First-principles data

| Formula | Symmetry | Theory | V/N [Å^3/atom] |
|---|---|---|---|
| CsCuS | Cmcm | DFT (r2SCAN) | 37.1 |